Simulation summary

[SevenNet-l3i5+D3(BJ) (machine-learned potential)] ordered K1.5Na0.5Se (P-4m2, #115): unit cell volume (6 atoms) = 203.3 Å³
[PBEsol] SrCuRhSb2 (P4/nmm, #129): unit cell volume (10 atoms) = 218.5 Å³
[LDA] C15 GdIr2: volume of the unit cell = 415.2 Å³, number of atoms in the cell = 24
[PBEsol] HfSc2Ru3 (P4/mmm, #123): unit cell volume (6 atoms) = 96.54 Å³
[r²SCAN] Ca2AgAsSe (P-6m2, #187): unit-cell volume (Z = 1) = 123.1 Å³
[LAK] Na2Te (Fm-3m, #225): volume of the conventional unit cell = 385.3 Å³, number of atoms in the cell = 12
[PBEsol] La4RhCu3 (Pmm2, #25): unit-cell volume = 188.5 Å³, number of atoms in the cell = 8
[PBEsol] AuCu4Al5 (Cm, #8): cell volume = 287.1 Å³, number of atoms in the cell = 20
[PBE] GaSb (I-4m2, #119): unit-cell volume (4 atoms) = 96.56 Å³, volume per atom = 24.14 Å³
[r²SCAN-L] Cu2Sb (P4/nmm, #129): unit cell volume = 98.82 Å³, number of atoms in the cell = 6
[PBEsol] Sr2YAuO6 (Fm-3m, #225): volume of the conventional unit cell = 554.6 Å³, number of formula units Z = 4, volume per atom = 13.86 Å³
[r²SCAN+rVV10] Cr2MnAs2 (Imm2): unit-cell volume = 169.3 Å³, number of atoms in the cell = 10, volume per atom = 16.93 Å³
[WC] InO (I4/mmm, #139): unit cell volume = 144.4 Å³, number of formula units Z = 4
[r²SCAN] In2Al2P3As (Amm2, #38): volume of the unit cell = 377.1 Å³, number of formula units Z = 2
[MACE-MPA-0 (machine-learned potential)] ordered BaZr0.5Ti0.5O3 (Fm-3m, #225): unit cell volume = 568.6 Å³, number of atoms in the cell = 40
[HSE06+D3] Sn2Sb2Te4S (P-3m1): conventional cell volume = 259.7 Å³, number of formula units Z = 1
[optB88-vdW] RbAgZnS2 (Cmme): volume of the unit cell = 497.9 Å³, number of atoms in the cell = 20
[PET-OMAD-S (machine-learned potential)] Sc2WB6 (P6/mmm, #191): cell volume V = 82.02 Å³, number of atoms in the cell = 9
[PBEsol] NaCd2InSe4 (I-42m): cell volume (Z = 2) = 465.9 Å³
[r²SCAN] BaRhO6I (P312, #149): cell volume V = 137.5 Å³, number of formula units Z = 1
[HSE06+D3] C8H20Cu2I2N4S4 (P-1): cell volume V = 498.2 Å³, number of formula units Z = 1
[r²SCAN] B2 ZrRu (Pm-3m): cell volume V = 34.68 Å³, number of atoms in the cell = 2
[PET-OMAD-S (machine-learned potential)] HfZrN2 (P3m1): conventional cell volume = 184.6 Å³, number of formula units Z = 4, volume per atom = 11.54 Å³
[PBE0] Li2BaCl4 (I422, #97): volume of the unit cell = 352.2 Å³, number of atoms in the cell = 14